Simulation summary

DFT-LDA predicts that CaPb3Te2Br4 (Pm) (remark: doubtful: it includes the strain energy of another functional's geometry) has a formation energy referenced to the R-3m phases of Pb2TeBr2 and Ca2TeBr2 of -0.171 meV/atom.